Simulation summary

Calculations on FeMn3Hf2 (R-3m) with PBEsol+DMFT yield a maximum long-time d-shell magnetic moment in the paramagnetic phase of 0.791 μ_B and a largest unscreened (instantaneous) d-shell local moment of 2.166 μ_B. With r²SCAN, we obtain for Cr23C6-type Fe23B6 (Fm-3m) a shear modulus of 90.9 GPa, an elastic modulus of 235 GPa, a Poisson's ratio of 0.29, a density ρ of 7.39 g/cm^3, a hydrostatic bulk modulus of 191 GPa and a Ranganathan–Ostoja-Starzewski anisotropy index of 0.07. Measurements on it find a density of 7.38 g/cm³ (theoretical density). Calculations on mobile holes (h⁺) in Sn2ZrO6 (P-31m) with HSE06+SOC yield a 600 K Seebeck coefficient when doped to 1e+18 carriers per cubic centimeter of 819 μV/K, a 600 K Seebeck coefficient when doped to 1e+19 carriers per cubic centimeter of 620 μV/K, a 600 K Seebeck coefficient when doped to 1e+20 carriers per cubic centimeter of 423 μV/K and a 600 K Seebeck coefficient when doped to 1e+21 carriers per cubic centimeter of 230 μV/K. Calculations on 26.4In2O3–50SnO2–12.5Al2O3–11.1HfO2 glass (mol%) with r²SCAN+rVV10 (remark: a learned potential made the glass; this method failed its lab check; its conductivities tend to be low) yield an Allen-Feldman thermal conductivity at 600 K of 0.953 W/m·K.